DFT results

Calculations on Nb$_2$InAsS$_4$ (P$\bar{3}$m1) with PET-OMat-S (machine-learned potential) yield a conventional cell volume (8 atoms) of 163.7 Å³.
With r2SCAN, we obtain for Mo$_5$Ti$_2$ (C2/m) a conventional cell volume of 219.2 Å³, a number of atoms in the cell of 14 and a volume per atom of 15.65 Å³.
Calculations on B82 InNi$_2$ with PET-OMAD-S (machine-learned potential) yield a conventional cell volume of 80.77 Å³ and a number of formula units Z of 2.
Calculations on Al$_2$CoMn (I4/mmm) with PBE yield a conventional cell volume (Z = 2) of 99.92 Å³.
Calculations on Pb$_2$CaAsBr$_2$Cl (P4/mmm) with PBEsol yield a conventional cell volume of 214.4 Å³, a number of atoms in the cell of 7 and a volume per atom of 30.63 Å³.
With r2SCAN, we obtain for Bi$_2$PtPd$_4$ (C2/m) a conventional cell volume of 508.5 Å³, a number of atoms in the cell of 28 and a volume per atom of 18.16 Å³.
Calculations on Ca$_3$Mg$_2$Ge$_2$WO$_{12}$ (I4$_1$/acd) with r2SCAN yield a conventional cell volume (160 atoms) of 1942 Å³ and a volume per atom of 12.14 Å³.
With PBEsol, we obtain for rock-salt ScN (Fm$\bar{3}$m) a conventional cell volume (8 atoms) of 89.38 Å³.
With HSE06, we obtain for PbIn$_2$BaCl$_6$ (R3) a conventional cell volume (hexagonal axes, Z = 3) of 1098 Å³.
With MACE-MPA-0 (machine-learned potential), we obtain for Al$_5$In$_2$N$_4$As$_3$ (R3m) (remark: doubtful: it relaxed to a cell whose proportions differ from the given one's by over 8%) a conventional cell volume (hexagonal axes, 42 atoms) of 771.4 Å³ and a volume per atom of 18.37 Å³.
Calculations on Ga$_2$Co$_{15}$Tb$_2$C$_3$ (R$\bar{3}$m) with PBE yield a conventional cell volume (hexagonal axes, 66 atoms) of 787.4 Å³.
With r²SCAN+rVV10, we obtain for BiIn3S6 (P21/m) a conventional cell volume (Z = 2) of 461.2 Å³.
With r²SCAN+rVV10, we obtain for Al$_3$MgTe$_4$I (P$\bar{3}$m1) a conventional cell volume of 570.2 Å³, a number of formula units Z of 2 and a volume per atom of 31.68 Å³.
With PET-OMat-S (machine-learned potential), we obtain for Mo$_6$CoTa$_2$ (C2/m) a conventional cell volume (Z = 2) of 284.4 Å³.
Calculations on Hg$_4$PbS$_4$Se (R3m) with optB88-vdW yield a conventional cell volume (hexagonal axes) of 871.3 Å³, a number of formula units Z of 3 and a volume per atom of 29.04 Å³.
Calculations on YScRhCu (F-43m) with r2SCAN yield a conventional cell volume of 297.6 Å³ and a number of atoms in the cell of 16.
Calculations on Ag$_3$Cu$_2$NaCl$_6$ (C2) with PBEsol yield a conventional cell volume of 559.1 Å³ and a number of formula units Z of 2.
Calculations on NiAs-type TiS with HISS yield a conventional cell volume (Z = 2) of 57.14 Å³ and a volume per atom of 14.28 Å³.
With PBEsol, we obtain for YSc2InN4 (P2/m) a conventional cell volume (8 atoms) of 98.06 Å³.
Calculations on Zn$_2$Pd$_2$La (C2/m) with r2SCAN yield a conventional cell volume (10 atoms) of 194.3 Å³.
With r2SCAN, we obtain for MnSr$_3$N$_3$ (P6$_3$/m) a conventional cell volume (Z = 2) of 267.1 Å³.
Calculations on WO$_3$ (P2$_1$2$_1$2$_1$) with r²SCAN+D4 yield a conventional cell volume of 208.2 Å³ and a number of formula units Z of 4.
With r2SCAN, we obtain for Pb$_2$GeTa$_4$O$_{13}$ (P2$_1$) a conventional cell volume of 591.2 Å³, a number of formula units Z of 2 and a volume per atom of 14.78 Å³.
With PBEsol, we obtain for AlFe$_5$Si$_4$ (P4/mmm) a conventional cell volume (Z = 1) of 103.9 Å³.